Computed values

We ran r²SCAN on VMnInF₆ in P312 (-2.4% strain applied along the [112̄0] axis) and found that its mean ε_trans is 1.676 %.
When MgCdS2 in R3m (-0.5% uniaxial strain along [0001]) is calculated with r²SCAN, the mean ε_trans is 0.147 %.
We ran r²SCAN on CoHf₄Zr in P4/mmm (+1.2% strain applied along the [001] axis) and found that its mean ε_trans is -0.431 %.
When Ir₄FeSr₂Ge₃ in P4̄m2 (-1.5% strain applied along the [110] axis) is calculated with GGA-PBEsol, the mean ε_trans is 0.487 %.
We ran HSE on Hg₂Mg₃STe₄ in R3m (+3% strain applied along the [11̄00] axis) and found that its mean ε_trans is -0.959 %.
When MgAg2SiTe4 in I-42m (-1% uniaxial strain along [110]) is calculated with HSE, the mean ε_trans is 0.348 %.
We ran r²SCAN on ScRbO₂ in P6₃/mmc (-2% strain applied along the [11̄00] axis) and found that its mean ε_trans is 0.427 %.
When B₄N₂PAs in R3m (-0.5% strain applied along the [0001] axis) is calculated with HSE, the mean ε_trans is 0.072 %.
We ran r²SCAN on Al5C3N in P63mc (-1% uniaxial strain along [11-20]) and found that its mean ε_trans is 0.213 %.
When Ni₅Pt₂Fe₂Mn in P4mm (-1.2% strain applied along the [001] axis) is calculated with GGA-PBEsol, the mean ε_trans is 0.515 %.
We ran r²SCAN on Ga₃Nb₄ in P6/mmm (+0.5% strain applied along the [11̄00] axis) and found that its mean ε_trans is -0.147 %.
We ran r²SCAN on lithium niobite (LiNbO₂) (+2% strain applied along the [112̄0] axis) and found that its mean ε_trans is -0.375 %.